Simulation summary

Calculations on Ac2CuTiO6 (P21/c) with r2SCAN+U yield a unit cell volume (Z = 2) of 255.4 Å³ and a volume per atom of 12.77 Å³.

With r2SCAN meta-GGA, we obtain for La2Ni2Ga (C2/c) a unit cell volume of 408.9 Å³, a number of formula units Z of 4 and a volume per atom of 20.45 Å³.

Calculations on Ge3Ga3Sb3SeS2 (P31m) with r2SCAN+D3(BJ) yield a unit cell volume (Z = 1) of 315.6 Å³.

With PET-OMat-S (machine-learned potential), we obtain for TiVO4 (Cmmm) a unit cell volume (12 atoms) of 126.2 Å³.

Calculations on Rb2SnCl2I4 (C2/m) with HSE06 hybrid DFT yield a unit cell volume (Z = 2) of 738.8 Å³ and a volume per atom of 41.04 Å³.

Calculations on LuMoO4Cl (P-1) with r2SCAN+SOC yield a unit cell volume (Z = 2) of 233.8 Å³.

Calculations on Hf3TiO8 (P-4m2) with DFT-LDA yield a unit cell volume of 123.0 Å³ and a number of formula units Z of 1.

With r2SCAN meta-GGA, we obtain for Mg4ZnS5 (I-4) a unit cell volume of 440.8 Å³, a number of formula units Z of 2 and a volume per atom of 22.04 Å³.